Calculated properties

Compound & Method & Result \\
\hline
CuAl2(101) (I4/mcm) grown on TiGe2(111) (Fddd) & r²SCAN+rVV10 & work of separation 2.40 J m⁻²; shortest interfacial contact distance 2.51 Å; ΔΦ (CuAl2 relative to TiGe2) 0.14 eV \\
P63/m Si3N4(10-10) on Pnma K2SO4(001) & r²SCAN+rVV10 & work of separation 1.45 J m⁻²; shortest interfacial contact distance 1.82 Å; interfacial dipole 5.17 eV \\
ScPt(110) (Pm-3m) grown on Ta2Ni(211) (I4/mcm) & r²SCAN+rVV10 & work of separation 3.62 J m⁻²; shortest interfacial contact distance 2.48 Å; ΔΦ (ScPt relative to Ta2Ni) -0.815 eV \\
P42/mnm RuO2(100) on Cmcm HfSi2(010) & r²SCAN+rVV10 & work of separation 4.08 J m⁻²; shortest interfacial contact distance 1.73 Å; ΔΦ (RuO2 relative to HfSi2) 1.35 eV \\
BiTeI bilayer & r²SCAN+rVV10 & work of separation 0.226 J m⁻²; shear stiffness K_s 10.7 GPa/nm; van der Waals gap (nucleus to nucleus) 3.269 Å \\
AgGaTe2(101) (I-42d) grown on Bi2Te3(0001) (R-3m) & r²SCAN+rVV10 & work of separation 0.224 J m⁻²; shortest interfacial contact distance 2.97 Å; interfacial dipole 0.181 eV \\
Fm-3m NiSi2(110) on P4/nmm InBi(001) & r²SCAN+rVV10 & work of separation 0.581 J m⁻²; shortest interfacial contact distance 2.74 Å; ΔΦ (NiSi2 relative to InBi) 0.195 eV \\
GaN(11-20) (P63mc) grown on AlN(11-20) (P63mc), fit 2 & r²SCAN+rVV10 & work of separation 5.07 J m⁻²; shortest interfacial contact distance 1.87 Å; interfacial dipole 0.431 eV \\